r2SCAN+rVV10 gives Cs$_{15}$SrTa$_{8}$I$_{48}$ (space group C2, no. 5) a conventional cell volume (144 atoms) of 6025 Å³. LAK gives B2 NiTi (space group Pm$\bar{3}$m, no. 221) a cell volume (Z = 1) of 27.82 Å³. r2SCAN+rVV10 gives Y$_{2}$Zn$_{2}$Se$_{5}$ (space group C222$_{1}$, no. 20) a unit-cell volume of 936.0 Å³ and a number of formula units Z of 4. PBEsol predicts that CaAlSbS (space group R3m, no. 160) has a volume of the unit cell (hexagonal axes, Z = 3) of 358.6 Å³. r2SCAN+rVV10 gives FeNi7 (space group Fm-3m) a cell volume V (Z = 4) of 338.4 Å³. HSE12s predicts that cubic Heusler MnNi$_{2}$Ga (remark: doubtful) has a unit-cell volume of 204.8 Å³ and a number of atoms in the cell of 16. PBEsol predicts that TaVC$_{2}$ (space group Pmmn, no. 59) has a unit cell volume (Z = 2) of 79.50 Å³. r2SCAN+rVV10 predicts that ZrHf$_{2}$Se$_{4}$Te$_{2}$ (space group P3m1, no. 156) has a cell volume (Z = 1) of 244.6 Å³. PET-OMat-S (machine-learned potential) gives ordered Si$_{0.5}$Sn$_{0.5}$O$_{2}$ (space group Cmmm, no. 65) a volume of the unit cell (12 atoms) of 122.6 Å³. PET-OMAD-S (machine-learned potential) gives SrGeTeS$_{6}$ (space group P312, no. 149) a cell volume V (Z = 1) of 219.9 Å³. r2SCAN gives Ba$_{2}$AuBi (space group Fm$\bar{3}$m, no. 225) a cell volume V of 582.7 Å³ and a number of atoms in the cell of 16. r2SCAN predicts that Zr$_{6}$NiBi$_{2}$ (space group P$\bar{6}$2m, no. 189) has a cell volume V of 199.4 Å³, a number of atoms in the cell of 9 and a volume per atom of 22.16 Å³. r2SCAN predicts that ZrSi$_{2}$C$_{3}$ (space group Imm2, no. 44) has a unit-cell volume (Z = 2) of 145.6 Å³. LDA gives Zr$_{3}$GeO$_{8}$ (space group Pmm2, no. 25) a unit cell volume (Z = 1) of 128.0 Å³. PBE gives titania (space group P6$_{2}$22, no. 180) a conventional cell volume of 181.1 Å³ and a number of formula units Z of 3. r2SCAN predicts that GaAl$_{2}$As$_{2}$Sb (space group Pm, no. 6) has a unit cell volume (Z = 2) of 297.5 Å³ and a volume per atom of 24.80 Å³. r2SCAN predicts that VIrO$_{4}$ (space group Cmmm, no. 65) has a cell volume of 122.9 Å³ and a number of atoms in the cell of 12. r2SCAN gives KNaAsH (space group P3m1, no. 156) a conventional cell volume (Z = 1) of 98.58 Å³ and a volume per atom of 24.64 Å³. EAM (force field) predicts that ZrCu (space group R$\bar{3}$m, no. 166) has a unit cell volume (hexagonal axes, 6 atoms) of 101.0 Å³. PET-OMat-S (machine-learned potential) predicts that Sn$_{2}$SiGe$_{3}$N$_{8}$ (space group Pm, no. 6) has a unit cell volume of 190.5 Å³, a number of formula units Z of 1 and a volume per atom of 13.61 Å³. r2SCAN+U gives iron trifluoride (space group Imma, no. 74) a unit cell volume of 214.9 Å³, a number of atoms in the cell of 16 and a volume per atom of 13.43 Å³. r2SCAN gives ThCu$_{4}$Au (space group F$\bar{4}$3m, no. 216) a unit-cell volume of 374.9 Å³ and a number of formula units Z of 4. PBEsol gives Ta$_{4}$Ir$_{5}$ (space group I4/mmm, no. 139) a volume of the conventional unit cell of 280.1 Å³ and a number of atoms in the cell of 18. PBE gives Hg$_{2}$Ti$_{5}$O$_{12}$ (space group C2, no. 5) a cell volume of 2153 Å³ and a number of atoms in the cell of 38.